Ba4Pt (P2/m) was studied in r²SCAN+rVV10, where its E_above_hull equals 0.0 meV/atom, its cohesive energy of the solid equals 3.44 eV per atom, its DOS at EF equals 0.50 per eV per atom, its Sommerfeld constant without mass enhancement equals 5.85 mJ/(mol K²), its density ρ equals 4.72 g/cm^3 and its DFT+SOC formation energy equals -0.411 eV per atom.